Within r2SCAN meta-GGA, Y4As3 [R-3m] is found to have a minimum over directions of the phonon-limited resistivity ρ at 300 K (r2SCAN, with SOC correction if any) of 35.53 μΩ cm.

Within r2SCAN meta-GGA, Ca2GaZn7 [Amm2, #38] (spin-orbit: if heavy) is found to have a minimum over directions of the phonon-limited resistivity ρ at 300 K (r2SCAN, with SOC correction if any) of 20.61 μΩ cm, a ratio of worst-direction to best-direction resistivity in r2SCAN, after any SOC correction of 1.09, a phonon-limited resistivity at 77 K from the Ziman formula (r2SCAN, including any spin-orbit correction) of 4.08 μΩ cm, a temperature coefficient of the phonon-limited resistivity at 300 K (r2SCAN, with any spin-orbit correction) of 0.351 % per K, a Drude relaxation time at 300 K (r2SCAN, with any spin-orbit correction) of 9.4 fs and a r²SCAN intraband plasma frequency with spin-orbit coupling correction, if any of 4.89 eV.